First-principles data

Compound; Symmetry; Functional; Remark; Energy of mixing from HgGa2S4 and HgAl2S4 in the I-4 structure [meV/atom]
HgAlGaS4; I-4; WC; doubtful: it includes the strain energy of another functional's geometry; 0.446